Computed values

Task: estimate the r2SCAN+rVV10 shifted to the HSE06 gap result for C17H13FO2 (space group P-1).
Answer: index of refraction at 52° to the b-axis for a wavelength of 589 nm 1.63, n(589 nm) at 37° from the a axis 2.06 and index of refraction at 40° to the b-axis for a wavelength of 589 nm 2.12

Task: estimate the DFT (r2SCAN) result for Rh4Mg3CaN4 (space group No. 121).
Answer: near-Fermi-level density of states (DOS, window half-width ≈ 0.4 eV) 0.369 states/eV per atom and E_mix (ref. CaRhN and MgRhN, both P42/mmc) 1.079 meV atom⁻¹

Task: estimate the DFT (r2SCAN) result for LuBiCd2O6 (space group R-3).
Answer: energy offset between the first and second valence bands 0.00 eV

Task: estimate the r2SCAN with HSE06 band edges result for an O vacancy defect (Vac_O) in cubic W2HfO8 (site 4a at 0.48 0.48 0.48) (remark: further charges may be stable).
Answer: unpaired electron count at charge +2 0.00, unpaired electron count at charge +1 1 and unpaired electron count at charge 0 0.00

Task: estimate the hybrid DFT (HSE06) result for SnK2H6 (space group No. 164).
Answer: frequency of the lowest Γ-point optical mode (negative values denote imaginary frequencies) 86.90 cm^-1

Q: What does DFT (r2SCAN) give for Ca2BO3F (space group R-3c)?
A: The G_H is 7.65 GPa, the E_Hill is 21.96 GPa, the c11 is 79.96 GPa, the c12 is 43.95 GPa and the c13 is 44.94 GPa.

Task: estimate the DFT (r2SCAN) result for Ga3Zr2Hf3 (space group No. 193).
Answer: magnitude of C_Q(Zr) 4.58 MHz, highest nuclear quadrupole resonance frequency of zirconium 1.37 MHz, V_zz at the Ga nucleus 5.61 ×10²¹ V/m², asymmetry parameter of the electric field gradient at Ga 0.24, magnitude of C_Q(Ga) 23.2 MHz and highest nuclear quadrupole resonance frequency of gallium 11.7 MHz

Q: What does hybrid DFT (HSE06) give for C7H4N2O2S2 (space group No. 14)?
A: The theoretical smallest direct gap is 3.00 eV and the theoretical E_gap with SO coupling is 2.94 eV.

Q: What does DFT (r2SCAN) give for Hf3WFe8 (space group R3m)?
A: The net spin magnetisation including spin-orbit coupling is 16.28 μB per formula unit.

Q: What does DFT (r2SCAN) give for ordered In2.5Ga0.5Sn2 (space group No. 123)?
A: The number of electrons in occupied 5s states per In atom is 1.3, the mean energy of the filled indium 5s states measured from the Fermi level is -4.55 eV, the number of electrons in occupied 5p states per In atom is 1.7, the mean energy of the filled indium 5p states measured from the Fermi level is -3.96 eV, the number of electrons in occupied 4s states per Ga atom is 1.4 and the mean energy of the filled gallium 4s states measured from the Fermi level is -5.10 eV.

Task: estimate the SCAN result for ThSnTe3 (space group P21/m).
Answer: atomic volume 34.1 A^3/atom

Q: What does r2SCAN+rVV10 with HSE06 band edges give for a H interstitial (H_i) in Sn2O3 (space group No. 148)?
A: The PL FWHM (300 K, electron capture, initial charge 0) is 0.51 eV.